Calculated properties

When Ba2InAsSe5 (Cmc21) is calculated with HSE06, the calculated direct band gap is 2.06 eV and the calculated E_g (with SOC) is 1.61 eV.
We ran HSE06 on Ba2La3Ti3NbO15 (P3c1) and found that its calculated direct band gap is 4.34 eV.
We ran HSE06 on K3OCl (Pnma) and found that its calculated direct band gap is 2.42 eV.
We ran HSE06 on Sr3MgSiN4 (Pnna) and found that its calculated direct band gap is 2.57 eV and its calculated E_g (with SOC) is 2.54 eV.
When CuPdPtS4 (Imma) is calculated with HSE06, the calculated direct band gap is 0.55 eV.
When Li2(OH)Cl (P4mm) is calculated with HSE06, the calculated direct band gap is 7.11 eV and the calculated E_g (with SOC) is 7.05 eV.
We ran HSE06 on Bi2NiPdO6 (P21/c) and found that its calculated direct band gap is 1.81 eV and its calculated E_g (with SOC) is 1.76 eV.
When CsVO3 (Pbcm) is calculated with PBE0 (remark: it relaxed far from the starting structure), the calculated direct band gap is 5.55 eV.
When BeS (P63mc) is calculated with r²SCAN, the calculated direct band gap is 4.71 eV.
When Ba5Ga6O14 (Cmc21) is calculated with HSE06, the calculated direct band gap is 4.69 eV.
We ran HSE06 on Ba5Ru2O10 (P63/mmc) and found that its calculated direct band gap is 2.34 eV.
When Rb2ZrO3 (Cmcm) is calculated with HSE06, the calculated direct band gap is 5.13 eV and the calculated E_g (with SOC) is 5.09 eV.